DFT results

* TiRu2Pt2Al3 (P4mm): DFT (PBEsol) volume of the unit cell 111.7 Å³, number of atoms in the cell 8
* Cd2TeI2 (R-3m): r2SCAN+D4 cell volume (hexagonal axes) 494.4 Å³, number of formula units Z 3, volume per atom 32.96 Å³
* CsZnP (P-6m2): r2SCAN meta-GGA cell volume V 84.75 Å³, number of formula units Z 1, volume per atom 28.25 Å³
* CdIn2GeAs4 (I-42m): PET-OMAD-S (machine-learned potential) cell volume 426.4 Å³, number of atoms in the cell 16
* ScCu2Au (Pmmn): r2SCAN meta-GGA conventional cell volume (Z = 2) 121.5 Å³
* ThOTe (P4/nmm): HSE06+D3 volume of the unit cell (6 atoms) 123.6 Å³
* Hg4S3Te (I-42m): PET-MAD-S 1.6 (machine-learned potential) cell volume (32 atoms) 904.2 Å³
* rock-salt LaP (Fm-3m): r2SCAN meta-GGA volume of the unit cell 223.8 Å³, number of atoms in the cell 8, volume per atom 27.98 Å³
* Hf2NbSe3Te3 (P3m1): rev-vdW-DF2 volume of the conventional unit cell (9 atoms) 234.2 Å³
* CoNiSi4 (R-3m): PET-MAD-S 1.6 (machine-learned potential) unit-cell volume (hexagonal axes, Z = 6) 455.2 Å³
* Y2GeI2 (R-3m): rev-vdW-DF2 cell volume V (hexagonal axes) 482.2 Å³, number of formula units Z 3, volume per atom 32.15 Å³
* alpha-Sr2CrO4 (I4/mmm): PET-OMat-S (machine-learned potential) unit-cell volume 188.2 Å³, number of formula units Z 2
* Nb2Os (P-3m1): DFT (PBEsol) cell volume 48.24 Å³, number of formula units Z 1
* Ba2VSbO6 (P4/mmm): MACE-MPA-0 (machine-learned potential) conventional cell volume 140.5 Å³, number of formula units Z 1, volume per atom 14.05 Å³
* La2Pt8NiPd (P-6m2): WC unit cell volume (12 atoms) 215.0 Å³, volume per atom 17.91 Å³
* NaBiS2 (P4/mmm): DFT (PBEsol) unit-cell volume 89.52 Å³, number of atoms in the cell 4
* In2Ga2SiO8 (C2/m): DFT (PBEsol) volume of the conventional unit cell (Z = 2) 319.0 Å³
* RbK2Hg2Br7 (I4/mmm): r2SCAN+rVV10 unit cell volume 823.4 Å³, number of atoms in the cell 24
* CdC2O4·3H2O (P-1): r2SCAN+rVV10 conventional cell volume (Z = 2) 298.9 Å³, volume per atom 9.340 Å³
* K3Cu2HP4O14 (P-1): r2SCAN+U cell volume (Z = 1) 323.0 Å³
* LuCuGa (P63/mmc): HSE12s+SOC unit cell volume 112.0 Å³, number of atoms in the cell 6
* Ge2Sn9C (P3m1): GFN1-xTB (tight binding) conventional cell volume (12 atoms) 337.4 Å³, volume per atom 28.12 Å³
* CdPbO2 (P4/nmm): rev-vdW-DF2 unit cell volume (8 atoms) 138.5 Å³
* B1 ZnO: AM05 cell volume V 77.29 Å³, number of atoms in the cell 8